First-principles data

hybrid DFT (HSE06) run on MnZrF6 (manganese zirconium fluoride) (No. 148) (remark: doubtful) finished: m_e* = 2.07 m₀
rVV10 run on CBr2Se4 (No. 33), -0.75% uniaxial strain along [010] (remark: doubtful: it relaxed to a cell whose proportions differ from the given one's by over 8%) finished: m_e* = 0.45 m₀
DFT (r2SCAN) run on Cu2HgAl2S5 (Cc) finished: m_e* = 0.20 m₀
DFT-PBEsol run on Ba3Sr2CdO6 (C2) finished: m_e* = 0.36 m₀
DFT-PBEsol run on ordered NiZr0.5Ti0.5O3 (No. 146) finished: m_e* = 2.26 m₀
DFT (r2SCAN) run on Tl2PbCr2O8 (thallium lead chromium oxide) (No. 166) finished: m_e* = 1.80 m₀
r2SCAN+U run on FrTiVF6 (francium titanium vanadium fluoride) (No. 74) finished: m_e* = 6.70 m₀
DFT (r2SCAN) run on Na3Y2ScS6 (sodium yttrium scandium sulfide) (No. 12) finished: m_e* = 0.68 m₀
DFT-PBEsol run on Pb2AuI7 (lead gold iodide) (No. 2) (remark: doubtful) finished: m_e* = 0.49 m₀
HLE17 run on Sb3GaSe4Te2 (Cm) finished: m_e* = 0.40 m₀
r2SCAN+U run on Na2FeRhO4 (sodium iron rhodium oxide) (No. 10) finished: m_e* = 2.10 m₀
DFT (r2SCAN) run on Mg3(OH)2F4 (Pnnm) finished: m_e* = 0.51 m₀
r2SCAN+U+rVV10 run on Mn2FeI6 (C2/m) finished: m_e* = 9.20 m₀
DFT (r2SCAN) run on GaAl2P3 (gallium aluminum phosphide) (No. 9) finished: m_e* = 0.36 m₀
DFT (r2SCAN) run on Dy2HfS5 (Pnma) finished: m_e* = 0.71 m₀
DFT (r2SCAN) run on scheelite LiLuF4 finished: m_e* = 0.57 m₀
DFT (LDA) run on ScGaSb2S6 (Pm) (remark: doubtful) finished: m_e* = 0.48 m₀
DFT (r2SCAN) run on Pb3Cd3(BO3)4 (P63/m) finished: m_e* = 1.30 m₀
DFT (r2SCAN) run on Li3TlRh2O6 (lithium thallium rhodium oxide) (No. 12) finished: m_e* = 0.95 m₀
DFT (r2SCAN) run on Rb5AuO2Te (No. 123) finished: m_e* = 0.94 m₀
DFT (r2SCAN) run on double perovskite NaNd2IrO6 finished: m_e* = 11.00 m₀
DFT (r2SCAN) run on LiSr2AuO4 (P4/mmm), -1% biaxial strain in the (001) plane (remark: doubtful: two programs disagree under PBEsol) finished: m_e* = 1.11 m₀
mBEEF run on CdAl4P4Se (No. 160) finished: m_e* = 0.37 m₀
DFT (LDA) run on KCaClBr2 (No. 63) finished: m_e* = 0.69 m₀